{"compound": "MgTiIr2", "space_group": "Fm-3m", "system": "at 600 K", "method": "r²SCAN", "frequency below which heat is carried (50%) [cm-1]": 79, "frequency below which heat is carried (90%) [cm-1]": 133}
{"compound": "intermetallic TiNi₂Cu₂", "space_group": "Immm, No. 71", "method": "r²SCAN", "field gradient Vzz (Ti) [×10²¹ V/m²]": -1.56, "field gradient's asymmetry (Ti)": 0.72, "quadrupole coupling size (Ti) [MHz]": 9.32, "highest NQR line (Ti) [MHz]": 1.89, "field gradient Vzz (Ni) [×10²¹ V/m²]": -5.16, "field gradient's asymmetry (Ni)": 0.07}